VBiCl6 (R-3), uniaxial strain ∥ [0001]: -1% by HSE -> maximum local spin moment 1.878 Bohr magnetons